DFT results

NbMoRh6 (P-6m2) by DFT (r2SCAN) -> volume of the conventional unit cell 113.8 Å³, number of formula units Z 1